{"compound": "Ru2ZrY", "space_group": "P4/mmm", "method": "r2SCAN meta-GGA", "imaginary dielectric function ε2 (interband only) at 0.5 eV": 18, "imaginary dielectric function ε2 (interband only) at 0.75 eV": 15, "imaginary dielectric function ε2 (interband only) at 1 eV": 7.0, "imaginary dielectric function ε2 (interband only) at 1.25 eV": 15, "imaginary dielectric function ε2 (interband only) at 1.5 eV": 25, "imaginary dielectric function ε2 (interband only) at 2 eV": 18}